Crystal, Symmetry, System, Functional, Remark, Seebeck coefficient α for a doping density of 1e+18/cm³ at 300 K [μV/K], Seebeck coefficient α for a doping density of 1e+19/cm³ at 300 K [μV/K], Seebeck coefficient α for a doping density of 1e+20/cm³ at 300 K [μV/K], Seebeck coefficient α for a doping density of 1e+21/cm³ at 300 K [μV/K]
monoclinic rubidium copper sulfide RbCu3S2, "C2/m, monoclinic", valence-band holes, r2SCAN with spin–orbit coupling, "The undoped crystal's own electrons and holes change the coefficient by 10 μV/K or more up to 10¹⁹ per cm³ at 900 K, and the second set's often at heavier doping and lower temperature too. Those values hang on the gap, and on giving electrons and holes the same relaxation time. r2SCAN usually makes a gap too narrow. HSE06 gives these bands a gap of 1.54 eV", 618, 420, 224, 53
tetragonal Ba5Sb3F, "I4/mcm, tetragonal", valence-band holes, r2SCAN with spin–orbit coupling, "The undoped crystal's own electrons and holes change the coefficient by 10 μV/K or more up to 10¹⁸ per cm³ at 900 K, and the second set's often at heavier doping and lower temperature too. Those values hang on the gap, and on giving electrons and holes the same relaxation time. r2SCAN usually makes a gap too narrow. HSE06 gives these bands a gap of 0.95 eV", 411, 222, 85, 25